Calculated properties

## Eu3ScPt4 (space group P4/mmm)
HSE03 results
cell volume V (Z = 1): 176.9 Å³
volume per atom: 22.11 Å³

## AlGaIn2Se6 (space group Cm)
PET-OMat-S+D3(BJ) (machine-learned potential) results
conventional cell volume: 530.0 Å³
number of formula units Z: 2

## PtCoLa4 (space group C2/c)
r2SCAN results
conventional cell volume (Z = 4): 715.9 Å³

## Sn2WZrS8 (space group C2/m)
r2SCAN+D3(BJ)-ATM results
unit cell volume: 553.0 Å³
number of formula units Z: 2

## In9Ni4Tb11 (space group Cmmm)
r2SCAN results
unit-cell volume: 1134 Å³
number of atoms in the cell: 48

## Al6TaCu (space group P4/mmm)
EAM (force field) results
volume of the conventional unit cell (8 atoms): 128.2 Å³
volume per atom: 16.02 Å³

## SnCdMg14 (space group P-6m2)
r2SCAN results
cell volume: 356.8 Å³
number of formula units Z: 1

## TlCu2Se2 (space group I4/mmm)
PBEsol results
unit-cell volume: 201.8 Å³
number of atoms in the cell: 10

## GaAlCu2Y (space group Fmm2)
MS0 results
cell volume V: 338.6 Å³
number of formula units Z: 4
volume per atom: 16.93 Å³

## Bi2Ba3O6 (space group R-3)
PBE results
unit cell volume (hexagonal axes, Z = 3): 713.8 Å³

## ScKO2 (space group R-3m)
r2SCAN results
unit-cell volume (hexagonal axes): 163.8 Å³
number of formula units Z: 3
volume per atom: 13.65 Å³

## VSi2C3 (space group P3m1)
PBE results
cell volume (12 atoms): 130.6 Å³